Computed values

[rev-vdW-DF2] rhombohedral LuZnPTe [#166]: E_form = -0.8 eV per atom
[DFT-PBEsol] VFeRhPt [Pmmm], +1% uniaxial strain along [001] (remark: doubtful): volume per atom = 13 Å3/atom
[DFT-r2SCAN] rhombohedral intermetallic Ba₂Au₁₅In₂ [#166]: calculated band-gap energy (incl. SOC) = 0.00 eV
[r2SCAN+rVV10] HfSnS3Te [P3m1]: E_form = -1.1 eV per atom
[DFT-r2SCAN] tetragonal Ni₅SbAs [#123]: Ni 3d partial density of states at the Fermi level per eV per Ni atom = 0.82, Sb 5s partial density of states at the Fermi level per eV per Sb atom = 0.042, Sb 5p partial density of states at the Fermi level per eV per Sb atom = 0.51, As 4s partial density of states at the Fermi level per eV per As atom = 0.065, As 4p partial density of states at the Fermi level per eV per As atom = 0.36
[DFT-r2SCAN] Ni3Zn4 [P63/m]: average Bader charge of Ni = -0.22 e, average Bader charge of Zn = 0.16 e
[DFT-r2SCAN] CdVO3Cl [Pnma]: Pugh ratio (K/G) = 2.02, longitudinal speed of sound = 4.39 km/s, speed of sound (transverse waves) = 2.39 km/s, average sound velocity = 2.67 km/s, TD = 312 K, κ_min = 0.79 W/m·K
[r2SCAN+D4] trigonal gallium telluride (GaTe₃) [#164], (0001) surface plane: E_vac − E_VBM = 4.5 eV
[r2SCAN+U] FeOF [P41212]: E_form = -2.1 eV per atom
[PET-OMAD-S (machine-learned potential)] orthorhombic Bi₂O₂Te [#69]: volume per atom = 20 Å3/atom
[r2SCAN+U shifted to the HSE06 gap] MnWO4 [Cmcm]: real part of the refractive index for E ∥ a at 589 nm = 1.97, refractive index at 589 nm for light polarized along b = 2.01, index of refraction along c at a wavelength of 589 nm = 1.98 [experiment: MnWO4 (huebnerite, P2/c): refractive index 2.22 (at 589 nm)]
[DFT-r2SCAN] LiCdInO3 [P21/m]: conduction-band density-of-states effective mass = 0.29 m0, electron effective density of states (Nc) at 300 K = 3.9e+18 cm^-3, energy distance from the lowest conduction band to the next = 2.75 eV, effective mass (holes) = 1.8 m0, hole density-of-states effective mass = 5.7 m0, effective density of states for holes at T = 300 K = 3.5e+20 cm^-3